Simulation summary

| formula | symmetry | case | functional | remark | result |
|---|---|---|---|---|---|
| α-tellurium dioxide | P41212 | (101) slab, slab thickness = 8.1 Å | DFT-PBEsol | - | surface energy σ 0.37 J/m2 |
| V2RhC | P63/mmc | (11-20) slab, slab thickness = 5.7 Å | DFT (LDA) | - | near-Fermi-level density of states (DOS, window half-width ≈ 0.2 eV) 1.021 states/eV per atom |
| LiAgBa2Br6 | P21/c | - | r2SCAN+rVV10 shifted to the HSE06 gap | - | direct-transition absorption onset at α = 1 × 10⁴ cm⁻¹ 5.24 eV; computed absorption onset relative to the band gap 0.77 eV; direct-transition absorption onset at α = 10 × 10⁴ cm⁻¹ 5.62 eV; absorption coefficient at 589 nm from direct transitions 0.00 per μm; limiting efficiency of a 0.5-micrometre-thick solar cell based on the direct absorption spectrum 0.0 % |
| La2PdO2 | I4/mmm | - | r2SCAN + spin-orbit coupling | - | valence-band spin splitting 0.00 meV; valence-band spin-splitting coefficient α 0.00 eV Å; spin-orbit-induced spin splitting in the conduction band 0.00 meV; spin-splitting parameter α of the conduction band 0.00 eV Å |
| Cs2KInAs2 | Ibam | - | r2SCAN+rVV10 | - | electric field gradient (EFG) V_zz at cesium nuclei -8.27 ×10²¹ V/m²; Cs quadrupolar asymmetry parameter η_Q 0.52; abs(C_Q) for Cs 0.686 MHz; Cs NQR frequency ν_NQR (highest line) 0.143 MHz; electric field gradient (EFG) V_zz at potassium nuclei -2.98 ×10²¹ V/m²; K quadrupolar asymmetry parameter η_Q 0.72 |
| Sr3Ca3Au4 | Amm2 | (011) slab, outermost layer Ca, subsurface Au and Sr | DFT-r2SCAN | - | electron work function 2.73 eV |
| lithium tetrahydroborate (LiBH4) | Pnma | - | r2SCAN shifted to the HSE06 gap | - | direct-transition absorption onset at α = 1 × 10⁴ cm⁻¹ 8.46 eV; computed absorption onset relative to the band gap 0.03 eV; direct-transition absorption onset at α = 10 × 10⁴ cm⁻¹ 8.75 eV; absorption coefficient at 589 nm from direct transitions 0.00 per μm; limiting efficiency of a 0.5-micrometre-thick solar cell based on the direct absorption spectrum 0.0 % |
| MgAu2Ga3 | Immm | - | DFT-r2SCAN | - | absorptive part of the interband relative permittivity at 0.5 eV 76; absorptive part of the interband relative permittivity at 0.75 eV 61; absorptive part of the interband relative permittivity at 1 eV 70; absorptive part of the interband relative permittivity at 1.25 eV 52; absorptive part of the interband relative permittivity at 1.5 eV 34; absorptive part of the interband relative permittivity at 2 eV 25 |
| Sr2PdAgP2 | P-6m2 | - | DFT-PBEsol | - | intrinsic resistivity at 300 K 17.0 μΩ-cm |
| Y6WO12(01-12)/SnO2(100) interface | - | - | r2SCAN+rVV10 with HSE06 band edges | - | E_v(Y6WO12) - E_v(SnO2) 1.35 eV; E_c(Y6WO12) - E_c(SnO2) 2.92 eV |
| GePN3 | P21 | - | DFT-r2SCAN | - | average on-site force constant of Ge 484 N/m; average on-site force constant of P 764 N/m; average on-site force constant of N 437 N/m |
| RbErS2(10-14)/GaAs(110) interface, lattice match 3 | - | - | r2SCAN+rVV10 with HSE06 band edges | 4f levels left out | E_v(RbErS2) - E_v(GaAs) -1.30 eV; E_c(RbErS2) - E_c(GaAs) 0.556 eV |